Zr3B4 in Immm
functional: GGA-PBEsol
unit-cell volume: 165.7 Å³
number of formula units Z: 2

rock-salt LaP in Fm-3m
functional: PET-OMAD-S (machine-learned potential)
cell volume: 215.4 Å³
number of atoms in the cell: 8

Ta2Nb2C3 in R3m
functional: GGA-PBEsol
cell volume V (hexagonal axes, 21 atoms): 255.6 Å³
volume per atom: 12.17 Å³

LaAlPb2 in P-3m1
functional: DFT-LDA
remark: doubtful: this method may have relaxed the cell to another structure than the given one
conventional cell volume (8 atoms): 224.8 Å³

NaFe4B2N2F10 in P21
functional: r2SCAN+U
conventional cell volume (38 atoms): 451.1 Å³

Ca6TiO8 in Fm-3m
functional: r²SCAN
unit-cell volume (60 atoms): 834.6 Å³

Cu3TaTe4 in P-43m
functional: r2SCAN+rVV10
unit-cell volume: 206.1 Å³
number of formula units Z: 1
volume per atom: 25.76 Å³

MnCo2Sn in Fm-3m
functional: PET-OMat-S (machine-learned potential)
unit cell volume: 214.7 Å³
number of formula units Z: 4

OsS2 in Pnnm
functional: r²SCAN
unit cell volume (Z = 2): 93.51 Å³
volume per atom: 15.58 Å³

Ba2Ca2As2O in I4/mmm
functional: r²SCAN
unit cell volume: 377.4 Å³
number of formula units Z: 2

CoCu5 in P4/mmm
functional: MEAM (force field)
unit cell volume (Z = 1): 70.42 Å³

K2Ti2F4BrCl3 in I4mm
functional: GGA-PBEsol
conventional cell volume (Z = 2): 506.0 Å³